Calculated properties

| formula | space group | method | result |
|---|---|---|---|
| L21 Co2FeGe | - | rVV10 | unit cell volume 191.7 Å³; number of atoms in the cell 16 |
| infinite-layer CaCuO2 | - | DFT (PBEsol) | unit cell volume 45.89 Å³; number of atoms in the cell 4 |
| DyPaNi2B8 | #139 | DFT (r2SCAN) | unit cell volume (Z = 4) 480.5 Å³; volume per atom 10.01 Å³ |
| MoW5Ir4Ni2 | #8 | DFT (r2SCAN) | unit cell volume 346.2 Å³; number of formula units Z 2 |